Calculated properties

r2SCAN meta-GGA gives the (111) facet of double perovskite Ba₂ZnWO₆ (half a layer of Zn termination above BaO₃) a surface energy σ of 0.96 J/m^2. AM05 gives monoclinic BaCrSO (space group P2₁/m) a net spin moment of 0.00 μ_B/atom. r2SCAN+rVV10 gives Rb2SnI6 (space group Fm-3m) a G of 7.0 GPa, an E-modulus of 18.1 GPa, a Poisson ratio (ν) of 0.29, a crystal density of 4.58 g/cm³, a bulk modulus B of 14.6 GPa and a universal anisotropy index (5G_V/GR + KV/KR − 6) of 1.0. r2SCAN+rVV10 gives the (100) facet of orthorhombic LaAuSe₂ (space group Pbcm) (half a layer of Au termination above Se) a surface energy σ of 0.67 J/m^2. r2SCAN meta-GGA predicts that the (001) surface of AgZn2GaSe4 (space group I-42m) (ending in half a plane of Zn over 2 Se, from the bulk band edges) has a VBM depth below vacuum of 5.51 eV. r2SCAN shifted to the HSE06 gap gives orthorhombic PdGeS (space group Pca2₁) a long-wavelength limit of the optical refractive index n∞ of 4.55, an optical dielectric constant of 20.7, a refractive index at 589 nm of 4.90, a double refraction at long wavelengths of 0.194, a birefringence at 589 nm of 0.774 and a direct-transition absorption onset at α = 1 × 10⁴ cm⁻¹ of 0.92 eV. r2SCAN+rVV10 predicts that the (51-2) surface of La3Si3Cl2 (space group C2/m) (ending in Cl (out of SiCl) over Si (out of SiCl) and La2Si2Cl) has a surface energy σ of 0.91 J/m^2. r2SCAN+rVV10 gives C7H8N2OS2 (space group P-1) an electron mass 17° off the c-axis of 0.88 m0, an effective mass mn* for electrons 31° away from [11̄0] of 3.2 m0 and an effective mass mn* for electrons 23° away from [110] of 3.3 m0. DFT (PBEsol) predicts that rhombohedral FeGeF₆ (space group R3̄) has an E_f of -2.23 eV/atom. r2SCAN+U+rVV10 gives triclinic Ni(N₂H₅)₂(SO₄)₂ (space group P1̄) a bulk-to-shear modulus ratio of 2.53, a P-wave velocity VP of 5.60 km/s, a speed of sound (transverse waves) of 2.85 km/s, a mean acoustic wave velocity of 3.19 km/s, a Debye temperature TD of 470 K and a minimum lattice thermal conductivity of 1.5 W m⁻¹ K⁻¹. optB88-vdW gives Sn2SSe3 (space group C2/m) (C2/m order with 39% unlike pairs) (remark: doubtful: it includes the strain energy of another functional's geometry) an E_f of -0.23 eV/atom. r2SCAN meta-GGA gives CsPo2O6 (space group Fd-3m) (remark: metallic, and in good metals electrons carry most of the heat) a bulk-to-shear modulus ratio of 1.54, a P-wave velocity VP of 5.04 km/s, a speed of sound (transverse waves) of 2.97 km/s, a mean acoustic wave velocity of 3.29 km/s, a Debye temperature TD of 373 K and a minimum lattice thermal conductivity of 0.89 W m⁻¹ K⁻¹. r2SCAN meta-GGA gives rhombohedral CrAlF₆ (space group R3̄) a computed largest gap near EF of 3.373 eV and a computed HOMO-LUMO energy gap ΔEHL of 3.373 eV. r2SCAN meta-GGA gives orthorhombic RbTl₂MgF₅ (space group Immm) a DOS effective mass md* of the conduction band of 1.3 m0, a NC (300 K) of 3.8e+19 cm⁻³, an energy separation to the next conduction band of 0.07 eV, an effective hole mass of 4.3 m0, a m*_DOS,h of 7.8 m0 and a Nv at 300 K of 5.4e+20 cm⁻³. vdW-DF-C09 gives a Bi_{Ti} center in cubic SrTiF₆ (space group Fm3̄m) (1 in 4) a net magnetic moment of the simulation cell (spin only) of 1 μB and a highest spin moment of any atom of 0.196 μB. r2SCAN meta-GGA predicts that tetragonal Rh₂IrZn₅ (space group I4/mmm) has a CIE L* of 81, an a* (CIELAB colour) of -3, a b* coordinate in CIELAB colour space of 3 and a CIELAB chroma of 4. r2SCAN meta-GGA gives a random alloy of Al0.625Mo0.375N (space group P63mc) a volume of 11.2 Å3/atom. r2SCAN meta-GGA predicts that the (101) facet of tetragonal Ta₄NiP (space group P4/mcc) (2 Ta termination above NiP) has a surface energy σ of 2.66 J/m^2. r2SCAN+rVV10 gives hexagonal La₂Tc₂Cl (space group P6₃/mmc) a mean atoms-in-molecules (AIM) basin volume for La of 24.2 Å³, a mean atoms-in-molecules (AIM) basin volume for Tc of 23.5 Å³ and a mean atoms-in-molecules (AIM) basin volume for Cl of 30.7 Å³. PET-MAD-S 1.6 (machine-learned potential) gives orthorhombic In₄GaP₄As (space group Imm2) a lowest optical-branch frequency at the BZ center (negative for an imaginary mode) of 49.32 1/cm. BEEF-vdW predicts that cubic MoFeCoSi (space group F4̄3m) has a Debye temperature from elastic constants of 444.1 K. r2SCAN meta-GGA predicts that monoclinic Y₆Ni₂S (space group P2₁/c) has an E_f of -0.64 eV/atom. DFT-LDA gives orthorhombic ordered ZnS₀.₂Te₀.₈ (space group Imm2) a conduction-band effective mass of 0.08 m0. r2SCAN meta-GGA predicts that rhombohedral La₃Pd₈Au (space group R3m) has an imaginary part of the dielectric constant due to interband transitions at 3 eV of 16 and an imaginary part of the dielectric constant due to interband transitions at 5 eV of 8.6. r2SCAN meta-GGA predicts that orthorhombic La₃Ir₄Si₄ (space group Immm) has a bulk modulus K of 145 GPa. r2SCAN meta-GGA gives monoclinic CsK₃Cd₂Sn₂ (space group Pm) a r2SCAN band gap before spin-orbit correction of 0.30 eV. PET-OMat-S (machine-learned potential) predicts that PtAgIr6 (space group P4/mmm) has a VRH shear modulus G of 120.3 GPa, a Young's modulus (Voigt–Reuss–Hill average) of 315.3 GPa, an elastic stiffness constant C11 of 401.7 GPa, an elastic stiffness constant C12 of 217.7 GPa, an elastic stiffness constant C13 of 212.3 GPa and an elastic stiffness constant C33 of 400.4 GPa. r2SCAN+rVV10 gives Mg5Bi2 (space group C2/c) an imaginary part of the dielectric constant due to interband transitions at 0.5 eV of 93, an imaginary part of the dielectric constant due to interband transitions at 0.75 eV of 61, an imaginary part of the dielectric constant due to interband transitions at 1 eV of 45, an imaginary part of the dielectric constant due to interband transitions at 1.25 eV of 34, an imaginary part of the dielectric constant due to interband transitions at 1.5 eV of 28 and an imaginary part of the dielectric constant due to interband transitions at 2 eV of 26. r2SCAN meta-GGA gives tetragonal In₈Ga (space group I4/mmm) a plasma frequency of 9.26 eV, a vF,rms of 14.1 ×10⁵ m/s, a product of resistivity and mean free path of 8.70 ×10⁻¹⁶ Ω m², a minimum plasma frequency of 9.10 eV, a highest plasma frequency ωp in any direction of 9.58 eV and a ρ0λ along the best axis of 8.11 ×10⁻¹⁶ Ω m². r2SCAN+rVV10 predicts that tetragonal ordered Hg₀.₅Zn₀.₅Te (space group P4̄m2) has an energy separation between the two highest valence bands of 0.00 eV. r2SCAN meta-GGA gives tetragonal MnPd₄ (space group I4/m) a linear strain along a (%) per 1% increase in volume of 0.33 and a percent expansion of the c axis for 1% volume expansion of 0.33. r2SCAN meta-GGA gives hexagonal Sr₂Au₇Zn₁₂ (space group P6̄) a Sr 4d contribution to N(EF) in states per eV per Sr atom of 0.48, an Au 5d contribution to N(EF) in states per eV per Au atom of 0.053 and a Zn 3d contribution to N(EF) in states per eV per Zn atom of 0.006.